Computed values

1. Nb3Te4S2 [C2/m, no. 12]: HSE06+D3 (remark: relaxed again to a volume 10% smaller than its try's) bulk modulus in HSE06 58 GPa, shear modulus in HSE06 42 GPa, Young's modulus in HSE06 102 GPa